{"formula": "δ-NiIn", "xc": "r²SCAN, quasi-harmonic to first order, at constant pressure, with the electrons' part, if any", "r2SCAN-calculated heat capacity Cp at 300 K [J/(mol K)]": 51.0}
{"formula": "CaMgAuIn", "sg": "Amm2, no. 38", "xc": "r2SCAN", "energy above the convex hull [meV/atom]": 18, "E_coh [eV/atom]": 3.03, "electronic density of states at the Fermi level N(EF) [per eV per atom]": 0.40, "bare Sommerfeld coefficient [mJ/(mol K²)]": 3.80, "mass density [g/cm3]": 6.64, "heat of formation with spin-orbit effects included [eV/atom]": -0.639}